Simulation summary

r2SCAN gives Mn24Fe5 in Fmm2 a logarithmic volume derivative of the magnetic moment of 0.90 and an inverse volume compressibility of 73.0 GPa.

r2SCAN gives Ba4AlSn3 in Pmm2 a logarithmic volume derivative of the magnetic moment of -1.68 and an inverse volume compressibility of 28.8 GPa.

r2SCAN predicts that Ti2AgZn in #123 has a logarithmic volume derivative of the magnetic moment of 0.97 and an inverse volume compressibility of 115 GPa.

r2SCAN predicts that LaFeCoSi2 in #119 has a logarithmic volume derivative of the magnetic moment of 5.68 and an inverse volume compressibility of 91.0 GPa.

r2SCAN+U gives Ba2Mn2O5 in Imma a logarithmic volume derivative of the magnetic moment of 0.17 and an inverse volume compressibility of 96.6 GPa.

r2SCAN gives MgMnCu4Zn2 in #123 a logarithmic volume derivative of the magnetic moment of 0.30 and an inverse volume compressibility of 110 GPa.

r2SCAN predicts that V3Ga in #63 has a logarithmic volume derivative of the magnetic moment of 6.06 and an inverse volume compressibility of 158 GPa.

r2SCAN gives La2FeCo3 in #63 a logarithmic volume derivative of the magnetic moment of 0.83 and an inverse volume compressibility of 67.0 GPa.

r2SCAN predicts that Sc8RhZn2 in #12 has a logarithmic volume derivative of the magnetic moment of 1.35 and an inverse volume compressibility of 72.8 GPa.

r2SCAN predicts that Y2Fe6Co6P7 in #174 has a logarithmic volume derivative of the magnetic moment of 3.75 and an inverse volume compressibility of 171 GPa.

r2SCAN gives Ti4Cu3Zn2 in #12 a logarithmic volume derivative of the magnetic moment of 1.23 and an inverse volume compressibility of 124 GPa.

r2SCAN gives Zr2AuZn in #139 a logarithmic volume derivative of the magnetic moment of 3.93 and an inverse volume compressibility of 111 GPa.

r2SCAN predicts that V2Pt3Zn in P4/mmm has a logarithmic volume derivative of the magnetic moment of 2.68 and an inverse volume compressibility of 204 GPa.

r2SCAN gives La2CoNiSn4 in Amm2 a logarithmic volume derivative of the magnetic moment of 1.51 and an inverse volume compressibility of 76.7 GPa.

r2SCAN+U predicts that NiRhAsO6 in #163 has a logarithmic volume derivative of the magnetic moment of 0.43 and an inverse volume compressibility of 152 GPa.

r2SCAN gives MoCoNi2 in #63 a logarithmic volume derivative of the magnetic moment of 4.44 and an inverse volume compressibility of 228 GPa.

r2SCAN gives Mg2Co3Sn in #166 a logarithmic volume derivative of the magnetic moment of 0.57 and an inverse volume compressibility of 104 GPa.

r2SCAN gives Y2CoPt in #26 a logarithmic volume derivative of the magnetic moment of 1.35 and an inverse volume compressibility of 83.0 GPa.

r2SCAN predicts that Ca2ScRhO6 in #14 has a logarithmic volume derivative of the magnetic moment of 0.08 and an inverse volume compressibility of 167 GPa.

r2SCAN gives NaBa3Os2O9 in P63/mmc a logarithmic volume derivative of the magnetic moment of 0.06 and an inverse volume compressibility of 93.6 GPa.

r2SCAN predicts that CaLa3Co in #221 has a logarithmic volume derivative of the magnetic moment of 3.74 and an inverse volume compressibility of 28.9 GPa.

r2SCAN predicts that Cr3Rh in #223 has a logarithmic volume derivative of the magnetic moment of 2.15 and an inverse volume compressibility of 117 GPa.

r2SCAN gives Co2RhGa4 in #139 a logarithmic volume derivative of the magnetic moment of 2.66 and an inverse volume compressibility of 153 GPa.

r2SCAN+U gives Sr2CoReO6 in #14 a logarithmic volume derivative of the magnetic moment of 0.27 and an inverse volume compressibility of 148 GPa.